- rhombohedral Cs3VBr6 in #167: r2SCAN+U+rVV10 effective density of valence states at 300 K 8.5e+20 per cm³, distance to the next valence band of its spin 0.00 eV, distance to the valence top of the other spin 0.30 eV
- Sr2Si(010)/KPrTe2(0001) heterojunction: r2SCAN+rVV10 with HSE06 band edges (remark: 4f levels left out) valence offset (film less substrate) 1.32 eV, conduction offset (film less substrate) 0.51 eV